Formula & Space group & Case & Functional & Remark & Surface ionization potential [eV] \\
\hline
(100)-oriented monoclinic Tl2Au2P2Se6 surface & No. 12 & top layer Tl, then Se and 2 Se, from the bulk band edges & r2SCAN+rVV10 & - & 4.93 \\
(011)-oriented orthorhombic bismuth vanadium oxide BiVO4 surface & No. 60 & top layer BiO (out of BiVO2), then O, VO (out of BiVO2) and O, from the bulk band edges & HSE06 & - & 7.28 \\
LaSi2P6 & Cmc21 & (010) surface, ending in 3 P over LaP3, from the bulk band edges & r²SCAN & - & 5.09 \\
Mg2SnSiP4 & I-4 & (110) surface, ending in P over MgSn, from the bulk band edges & r²SCAN & - & 5.65 \\
AgGaGeO4 & I-4 & (112) surface, ending in half a plane of O over 2 O and AgGaGe, from the bulk band edges & HSE06 & - & 8.28 \\
(011)-oriented double perovskite LiSm2OsO6 surface & - & top layer a half-occupied layer of Li, then O, from the bulk band edges & HSE06 & 4f levels left out & 4.69 \\
(0001)-oriented rhombohedral barium lead arsenide BaPb2As2 surface & No. 166 & - & r2SCAN+rVV10 & - & 3.67 \\
(11-20)-oriented 2H-CuFeO2 surface & No. 194 & top layer CuFeO2, then CuFeO2, from the bulk band edges & r2SCAN+U & - & 4.77 \\